* NaRhUS₃ (Cmcm, orthorhombic): r2SCAN meta-GGA cell volume V 502.3 Å³, number of formula units Z 4
* Cu₂InAlSe₄ (Ama2, orthorhombic): r2SCAN meta-GGA unit-cell volume 738.2 Å³, number of formula units Z 4
* In₃GaTeSe₂S (Pm, monoclinic): HSE06+D3 unit cell volume 237.2 Å³, number of formula units Z 1, volume per atom 29.65 Å³
* Fe5O8 (Pmna): r2SCAN+U unit cell volume 287.8 Å³, number of formula units Z 2
* CoNi₂Pd₂ (I4/mmm, tetragonal): MACE-MPA-0 (machine-learned potential) conventional cell volume (Z = 2) 129.0 Å³
* Ga4AlAs3Sb2 (R3m): r2SCAN meta-GGA unit-cell volume (hexagonal axes) 755.0 Å³, number of atoms in the cell 30
* Sc₃Pd₂Au₄ (I4/mmm, tetragonal): r2SCAN meta-GGA volume of the unit cell 320.8 Å³, number of atoms in the cell 18
* Ca₇Mg₄PdO₁₂ (P3m1, trigonal): PBE0 cell volume (24 atoms) 288.7 Å³
* LaNi₂Ge₂ (I4/mmm, tetragonal): r2SCAN meta-GGA cell volume V 173.1 Å³, number of formula units Z 2
* IrSe₂ (C2/m, monoclinic): r2SCAN meta-GGA unit cell volume 351.4 Å³, number of atoms in the cell 18
* KZrSbO5 (C2/c): optPBE-vdW unit cell volume 520.3 Å³, number of formula units Z 4, volume per atom 16.26 Å³
* Sc₃Y₂AlN₆ (Cm, monoclinic): SevenNet-l3i5+D3(BJ) (machine-learned potential) conventional cell volume 286.7 Å³, number of formula units Z 2
* PoGa₂S₄ (I4/m, tetragonal): optB88-vdW cell volume V (Z = 2) 337.9 Å³
* BiSBr (Pnma, orthorhombic): r2SCAN+rVV10 unit cell volume (Z = 4) 349.8 Å³
* alpha-Na₂B₄O₇: MS2 unit-cell volume 585.0 Å³, number of formula units Z 4
* TlCdF3 (Pm-3m): r2SCAN meta-GGA cell volume V (5 atoms) 85.70 Å³